Calculated properties

Crystal, Space group, Method, Result
Y3Te4, "Cmmm, No. 65", r2SCAN meta-GGA, volume of the conventional unit cell (14 atoms) 462.6 Å³
Ba2LaNbO6, "C2/m, No. 12", PET-MAD-S 1.6 (machine-learned potential), cell volume (20 atoms) 323.2 Å³